First-principles data

## AuAl₈(1 1 0) slab (I4/mmm), 12.0 Å film
HSE06 results
remark: doubtful
density of states within about 0.2 eV of the Fermi energy: 0.327 states/eV per atom

## HgZn2BeTe4 (I-42m)
r²SCAN+rVV10 results
modulus of elasticity in shear: 25 GPa
elastic modulus (E): 65 GPa

## NiGa/AlP(110) contact
r²SCAN with HSE06 band edges results
remark: this method failed a lab check: a barrier's change between two contacts on one III–V crystal; this method failed a lab check: a barrier's change between two nitrides or other such compounds on Si or Ge
Φ_Bn: 0.705 eV
Φ_Bp: 1.55 eV

## CdZn2Sn3N6 (Pc), (100) surface
r²SCAN+rVV10 results
surface energy: 1.76 J/m^2